DFT results

Cs1 F6 Os1 (R-3m, No. 166) by MACE-MPA-0 (machine-learned potential) -> lowest optical phonon at the zone centre (negative if imaginary) 33.79 cm⁻¹
Al2 Ga1 Rh5 (Pbam, No. 55) by r2SCAN -> formation energy -0.74 eV/atom
Ag1 Br8 Cs1 Ga2 (P-3, No. 147) by r2SCAN+rVV10 -> field gradient Vzz (Ga) -0.31 ×10²¹ V/m², field gradient's asymmetry (Ga) 0.00, quadrupole coupling size (Ga) 1.30 MHz, highest NQR line (Ga) 0.649 MHz
Cu1 O7 V2 Zn1 (C2, No. 5) by r2SCAN -> electron effective mass 3.40 m_e
Be2 Po1 Te1 (I-42d, No. 122) by HSE06+D3 -> calculated band gap 2.21 eV
Ba3Nb6Si4O26 (P-62m) by r2SCAN -> nearest neighbours (Si–O) 1.60 Å, nearest neighbours (Nb–O) 1.92 Å, nearest neighbours (Ba–O) 2.88 Å
Ge1 Mn1 S3 (P-1, No. 2) by r2SCAN+rVV10 -> volume 21.5 Å³/atom
K3 Na1 Pa2 Se6 (C2/m, No. 12) by r2SCAN+rVV10 -> magnetic moment 0.00 μB/atom
ordered LiI0.75Br0.25 (Pmn2_1, No. 31) by r2SCAN+rVV10 -> energy above hull 7 meV/atom, cohesive energy 2.99 eV/atom, density 3.37 g/cm³, formation energy with spin-orbit coupling -1.438 eV/atom
C10H8Cl2N2S2Sn (C2/c, No. 15) by r2SCAN+rVV10 -> hole mass (along b) 1.6 m_e, hole mass (at 9° from a) 2.3 m_e, hole mass (at 9° from the normal to the ab plane) 14 m_e
Be1 Te2 Zn1 (I-42d, No. 122) by evGW@r2SCAN -> calculated band gap 2.98 eV
ordered Cd0.2Hg0.8Te (Imm2, No. 44) by r2SCAN -> volume 35.5 Å³/atom
Cu1 Ge1 Sc1 (P6_3/mmc, No. 194) by PET-OMat-S (machine-learned potential) (remark: without LO-TO splitting) -> highest zone-center phonon 272 cm-1
SrSnVF6 (P-31c) by r2SCAN+U -> field gradient Vzz (V) 0.68 ×10²¹ V/m², field gradient's asymmetry (V) 0.00, quadrupole coupling size (V) 0.855 MHz, highest NQR line (V) 0.183 MHz, field gradient Vzz (F) 5.13 ×10²¹ V/m², field gradient's asymmetry (F) 0.56
Cu1 Mg2 (Fddd, No. 70) by r2SCAN -> elastic constant (C44) 21.7 GPa, elastic constant (C55) 22.3 GPa, elastic constant (C66) 39.2 GPa
V6MnGa (P4/mmm) by r2SCAN -> largest atomic moment 1.82 μB, magnetisation 0.15 T, size of the spin polarisation at Fermi level 40 %, lead of parallel spins over the best other order 9 meV per magnetic atom
MnAl12 (Im-3) by r2SCAN -> log moment slope with log volume 3.96, hydrostatic bulk modulus 81.4 GPa
(010)-oriented Ba3 P14 surface (P2_1/c, No. 14), outermost layer a half-occupied layer of Ba, subsurface P by r2SCAN -> outer atoms move out from slab middle (Ba) -0.30 Å
GdIBr (R3m) by r2SCAN+rVV10 (remark: the magnetic order is undecided) -> lead of parallel spins over the best other order 0.0 meV per magnetic atom
Sc1 Ti2 V1 (P4/mmm, No. 123) by r2SCAN -> formation energy 0.08 eV/atom
Cr1 In4 (Im-3m, No. 229) by HISS -> lowest optical phonon at the zone centre (negative if imaginary) 39.36 cm⁻¹
F1 Rh1 Se1 (C2/m, No. 12) by r2SCAN and r2SCAN+rVV10 -> static dielectric constant 12.5
Cd2 Ga2 O5 (R3m, No. 160) by PBEsol -> volume 12.5 Å³/atom
Ba2HFCl2 (P-4m2) by TPSS -> calculated smallest direct gap 4.277 eV